Calculated properties

Na2PuCdSb2 [Pmc21] | r²SCAN+rVV10 | energy above the ground-state hull 28 meV per atom | cohesive energy E$_c$ 2.74 eV atom⁻¹ | electronic DOS g(E$_F$) 0.31 per eV per atom | bare electronic specific heat coefficient γ 4.44 mJ/(mol K²) | volumetric mass density 6.51 g/cc | SOC-corrected formation energy -0.562 eV atom⁻¹
Ca$_3$Zn$_2$Ga [P4/mmm, No. 123] | r²SCAN | energy above the ground-state hull 45 meV per atom | cohesive energy E$_c$ 2.32 eV atom⁻¹ | electronic DOS g(E$_F$) 0.48 per eV per atom | bare electronic specific heat coefficient γ 6.78 mJ/(mol K²) | volumetric mass density 3.64 g/cc